DFT results

Q: What does the study of a defect in HSE06 (with r2SCAN's lattice and size correction) give for F on O's site in Bi2SiO5 (Cmc21)?
A: The dopant donor ionisation energy from the conduction-band edge calculated with HSE06 is 0.46 eV, the HSE06 defect acceptor level above the VBM is 3.60 eV and the distance of the deepest charge transition level from the closer band edge, calculated with HSE06 is 0.46 eV.